Crystal & Symmetry & Functional & Result & experiment \\
\hline
strontium cerium oxide Sr$_2$CeO$_4$ & Pbam & r2SCAN meta-GGA & calculated density 5.51 g/cm3; formation energy ΔE$_{cp}$ relative to the most competing phases -36 meV per atom; cohesive energy per atom 6.04 eV/atom & - \\
thorium platinum antimonide Th$_3$Pt$_3$Sb$_4$ & I$\bar{4}$3d & r2SCAN+rVV10 & calculated density 12.13 g/cm3; formation energy ΔE$_{cp}$ relative to the most competing phases -223 meV per atom; cohesive energy per atom 6.13 eV/atom & - \\
manganese molybdenum oxide Mn$_2$MoO$_5$ & I4$_1$/amd & r2SCAN+U & calculated density 4.18 g/cm3 & - \\
Pa2ZrO5S2 & P3m1 & r2SCAN+rVV10 & calculated density 6.96 g/cm3; formation energy ΔE$_{cp}$ relative to the most competing phases 50 meV per atom; cohesive energy per atom 7.24 eV/atom & - \\
strontium lead lutetium oxide SrPbLu$_2$O$_6$ & R3 & r2SCAN meta-GGA & calculated density 8.42 g/cm3; cohesive energy per atom 5.87 eV/atom & - \\
Ta3W5MoAs & P4/nmm & r2SCAN meta-GGA & calculated density 16.50 g/cm3; cohesive energy per atom 7.38 eV/atom; density of states at the Fermi level 0.29 per eV per atom & - \\
potassium molybdenum bromide K$_2$MoBr$_5$ & P4/mmm & r2SCAN+rVV10 & calculated density 3.47 g/cm3; cohesive energy per atom 3.22 eV/atom & - \\
calcium zirconium fluoride CaZrF$_6$ & Cmme & r2SCAN meta-GGA & calculated density 3.98 g/cm3; formation energy ΔE$_{cp}$ relative to the most competing phases 13 meV per atom; cohesive energy per atom 5.76 eV/atom & - \\
sodium uranium technetium oxide Na$_2$UTcO$_6$ & P2$_1$/c & r2SCAN+U & calculated density 6.37 g/cm3; formation energy ΔE$_{cp}$ relative to the most competing phases 16 meV per atom & - \\
potassium chloride KCl & - & r2SCAN+rVV10 & calculated density 2.04 g/cm3; cohesive energy per atom 3.41 eV/atom & density = 1.98 g/cm³ (sylvine), cohesive energy = 656 kJ/mol (heats of formation) \\
thorium carbide Th$_2$C & Pmmn & r2SCAN meta-GGA & calculated density 10.96 g/cm3; cohesive energy per atom 6.77 eV/atom; density of states at the Fermi level 0.775 per eV per atom & - \\
Al$_3$O$_3$(BO$_3$) & P$\bar{3}$ & r2SCAN+rVV10 & calculated density 3.57 g/cm3; cohesive energy per atom 6.56 eV/atom & - \\